formula  symmetry  method  result
orthorhombic La2Pd8As  No. 38  DFT-r2SCAN  ε″ (interband, 3 eV) 11; ε″ (interband, 5 eV) 6.6
monoclinic Ti6CS2  No. 12  DFT-r2SCAN  ε″ (interband, 0.5 eV) 66; ε″ (interband, 0.75 eV) 48; ε″ (interband, 1 eV) 36; ε″ (interband, 1.25 eV) 31; ε″ (interband, 1.5 eV) 28; ε″ (interband, 2 eV) 21
orthorhombic ZrW2B4  No. 71  DFT-r2SCAN  ε″ (interband, 0.5 eV) 63; ε″ (interband, 0.75 eV) 51; ε″ (interband, 1 eV) 45; ε″ (interband, 1.25 eV) 34; ε″ (interband, 1.5 eV) 27; ε″ (interband, 2 eV) 21
Mg4Al3  C2/m  DFT-r2SCAN  ε″ (interband, 0.5 eV) 132; ε″ (interband, 0.75 eV) 66; ε″ (interband, 1 eV) 58; ε″ (interband, 1.25 eV) 37; ε″ (interband, 1.5 eV) 45; ε″ (interband, 2 eV) 22